Calculated properties

With r2SCAN meta-GGA, we obtain for carbon at a substitutional site paired with a fluorine interstitial defect in Si (silicon) a pairing energy for C_Si^0 + F_i^1+ → (C_Si-F_i)^1+ (> 0 is attractive) of 0.43 eV and a pairing energy for C_Si^0 + F_i^1- → (C_Si-F_i)^1- (> 0 is attractive) of 0.33 eV.

With DFT-LDA, we obtain for cubic CsPbCl3 (Pm-3m) an incompressibility of 30 GPa. Experimentally, it has a bulk modulus of 20.5 GPa (cubic perovskite, 323 K, adiabatic, from single-crystal constants, pulse ultrasonic elastic constants).

With r2SCAN meta-GGA, we obtain for SrCa2V2O8 (R-3, no. 148) a hull distance of 0.0 meV atom⁻¹, a cohesive energy of the solid of 6.04 eV atom⁻¹ and a density of 3.89 g cm⁻³.

Calculations on chalcopyrite cadmium germanium phosphide ((110) in-plane biaxial strain of -1%) with HISS yield a calculated band gap E_g of 2.18 eV. When unstrained CdGeP2 (I-42d) is measured, the band gap is 1.8 eV (0 K).